Compound  Space group  Method  Result
Al3GaAs4  P-43m  SevenNet-l3i5 (machine-learned potential)  volume of the unit cell 189.7 Å³; number of formula units Z 1
nevskite (BiSe)  -  GFN1-xTB (tight binding)  cell volume V (12 atoms) 320.4 Å³
AlAs  -  r2SCAN meta-GGA  cell volume V (8 atoms) 183.1 Å³
Ni8Mn4OS11  P63mc  r2SCAN meta-GGA  volume of the conventional unit cell 701.8 Å³; number of atoms in the cell 48
tetragonal Fe2B  I4/mcm  AM05  volume of the conventional unit cell (Z = 4) 102.6 Å³
Rb2AsF5  I4mm  r2SCAN meta-GGA  cell volume V (16 atoms) 307.8 Å³
cubic CaO3Ti  -  SevenNet-0 (machine-learned potential)  volume of the conventional unit cell 58.81 Å³; number of formula units Z 1; volume per atom 11.76 Å³
Mo2CoNi  Pmm2  r2SCAN+rVV10  unit cell volume 50.59 Å³; number of atoms in the cell 4
A15 Nb  -  r2SCAN meta-GGA  unit cell volume (8 atoms) 148.1 Å³
Pd3Te8  R-3  r2SCAN+rVV10  unit cell volume (hexagonal axes, 33 atoms) 830.3 Å³
HfN3NbZr  P6_3mc  r2SCAN meta-GGA  conventional cell volume (12 atoms) 136.9 Å³
Al4Ga3InLa2  Amm2  DFT-LDA  unit cell volume (20 atoms) 405.4 Å³